DFT results

| Formula | Symmetry | System | Method | Remark | Result |
|---|---|---|---|---|---|
| CdCl2 | R-3m | holes | r2SCAN with spin–orbit coupling | - | thermopower S with 1e+18 carriers/cm³ at 900 K 894 μV/K; thermopower S with 1e+19 carriers/cm³ at 900 K 696 μV/K; thermopower S with 1e+20 carriers/cm³ at 900 K 497 μV/K; thermopower S with 1e+21 carriers/cm³ at 900 K 299 μV/K |
| D022 TiAl3 | I4/mmm | - | r²SCAN | - | exothermicity of the reaction with Mg(s) 0.00 eV per Mg atom; first-step mass gain due to Mg uptake 0.0 % |
| As2O3 | P2_1 | - | r2SCAN+D4 | - | frequency of the lowest Γ-point optical mode 32 cm⁻¹; highest zone-centre vibrational frequency including the LO shift 842 cm⁻¹; out-of-plane static dielectric constant 5.14 |
| LaRh4B | P6/mmm | - | r²SCAN | - | avg. Bader vol. (La) 19.5 Å3; avg. Bader vol. (Rh) 16.8 Å3; avg. Bader vol. (B) 7.1 Å3 |
| La8In3 | C2/m | - | r²SCAN | - | magnetic moment 0.00 μB/atom |
| PtSnS4 | C2/m | - | r2SCAN+rVV10 and r2SCAN | - | frequency of the strongest IR mode 267 cm⁻¹; intensity of the strongest IR band 281 km/mol; summed IR intensity ΣI_IR 1249 km/mol; maximum polar LO phonon wavenumber 343 cm⁻¹ |
| Hf2Fe2Ge2C | C2/m | - | r²SCAN | - | hafnium electric field gradient (Vzz) 11.2 ×10²¹ V/m²; EFG asymmetry (Hf) 0.55; magnitude of CQ(Hf) 909 MHz; highest ν_NQR(Hf) 189 MHz; iron electric field gradient (Vzz) -5.24 ×10²¹ V/m²; EFG asymmetry (Fe) 0.69 |
| NaNiIrO4 | Imma | 193Ir Mössbauer spectrum | r²SCAN | - | δ(Ir) relative to metallic Ir 0.09 mm/s |
| CeFe9Si4 | I4/mcm | - | r²SCAN | - | 5d-projected local density of states at the Fermi level per eV per cerium atom 0.62; 4f-projected local density of states at the Fermi level per eV per cerium atom 2.26; 3d-projected local density of states at the Fermi level per eV per iron atom 0.60; 3p-projected local density of states at the Fermi level per eV per silicon atom 0.38 |
| Sb2TeS2 | R-3m | - | r2SCAN+rVV10 | - | sulfur electric field gradient (Vzz) -5.56 ×10²¹ V/m²; EFG asymmetry (S) 0.00; magnitude of CQ(S) 9.32 MHz; highest ν_NQR(S) 4.66 MHz |
| YCo3Al2 | P6/mmm | - | r²SCAN | - | avg. Bader vol. (Y) 14.8 Å3; avg. Bader vol. (Co) 18.7 Å3; avg. Bader vol. (Al) 9.2 Å3 |
| amorphous Al2O3 with an Al3Ni overlayer | - | - | r²SCAN | a learned potential made the glass; this method failed a lab check: effective work function on HfO₂ | effective workfunction Φ_eff 3.67 eV |